Computed values

At the r2SCAN with hybrid band edges level, the a-Al0.5La0.5O1.29N0.14/4H-SiC insulator-semiconductor interface (remark: a learned potential made the glass) shows a hole tunneling barrier of 1.393 eV.
According to r2SCAN with HSE06 band edges, a largely disordered BaPt/a-ZrO2 stack, interfacial oxygen 2 nm⁻² (remark: a learned potential made the glass; doubtful) has a Schottky barrier height for holes of 4.234 eV.
According to r2SCAN with hybrid band edges, the a-Be0.8La0.2O1.1/GaN insulator-semiconductor interface (remark: a learned potential made the glass) has a hole tunneling barrier of 1.44 eV.
According to r2SCAN+rVV10 with HSE06 band edges, 1L BiOI in contact with Pd(111) (remark: this method failed a lab check: a barrier's change between two contacts, against spectra) has a Schottky barrier height for holes of 2.29 eV.
According to r2SCAN with HSE06 band edges, SbW on amorphous SiO2 (remark: a learned potential made the glass; doubtful) has a Schottky barrier height for holes of 4.83 eV.
At the r2SCAN with HSE06 band edges level, a largely disordered SrW/a-HfO2 stack (remark: a learned potential made the glass; doubtful) shows a Schottky barrier height for holes of 4.571 eV.
According to r2SCAN with hybrid band edges, amorphous Be0.8La0.2O0.67N0.29 on 4H-SiC (remark: a learned potential made the glass) has a hole tunneling barrier of 1.179 eV.
At the r2SCAN with HSE06 band edges level, largely disordered Y3Ni on amorphous Al2O3 with 2 O/nm² between them (remark: a learned potential made the glass; doubtful) shows a Schottky barrier height for holes of 5.07 eV.
At the r2SCAN with HSE06 band edges level, a crystalline Ta3TiN4/a-ZrO2 stack, interfacial oxygen 7 nm⁻² (remark: a learned potential made the glass; doubtful) shows a Schottky barrier height for holes of 3.133 eV.
At the r2SCAN with HSE06 band edges level, an AlBa/a-Al2O3 stack (remark: a learned potential made the glass; doubtful) shows a Schottky barrier height for holes of 5.099 eV.
At the r2SCAN with HSE06 band edges level, an InRu/a-SiO2 stack (remark: a learned potential made the glass; doubtful) shows a Schottky barrier height for holes of 5.224 eV.
At the r2SCAN with HSE06 band edges level, a crystalline Ta3Hf/a-HfO2 stack, interfacial oxygen 4.5 nm⁻² (remark: a learned potential made the glass; doubtful) shows a Schottky barrier height for holes of 4.271 eV.
According to r2SCAN with hybrid band edges, the a-Tm2O3/Si insulator-semiconductor interface (remark: a learned potential made the glass; this method failed its lab check; 4f levels left out) has a hole tunneling barrier of 2.613 eV.
At the r2SCAN+rVV10 with HSE06 band edges level, face-centered cubic Au(111)/monoclinic Bi2Se3O10(110) (remark: this method failed a lab check: a barrier's change between two metals on one substrate) shows a Schottky barrier height for holes of 3.00 eV.
According to r2SCAN with HSE06 band edges, a Cr/a-Al2O3 stack (remark: a learned potential made the glass; doubtful) has a Schottky barrier height for holes of 4.18 eV.
At the r2SCAN with HSE06 band edges level, W3Fe on amorphous ZrO2 (remark: a learned potential made the glass; doubtful) shows a Schottky barrier height for holes of 3.899 eV.